{"formula": "Ba3Cr2S6", "sg": "R-3c", "case": "temperature: 300, mass of: Ba, mass: 45.0", "xc": "Boltzmann equation in r2SCAN, with Ba's mass set to 45", "mean fractional linewidth ⟨Γ/ω⟩ at T = 300 K from the phonon BTE (r2SCAN, one element assigned a different mass) [%]": 1.53, "relative coherence contribution to the lattice thermal conductivity at 300 K (BTE, r2SCAN, one element's mass changed) [%]": 12.02, "relative weight of four-phonon processes in the scattering of heat-conducting phonons at 300 K after changing the mass of one atomic species (r2SCAN Boltzmann transport) [%]": 4.7, "phonon mean free path at 50% cumulative lattice thermal conductivity at 300 K (BTE, r2SCAN, one element's mass changed) [nm]": 19.2}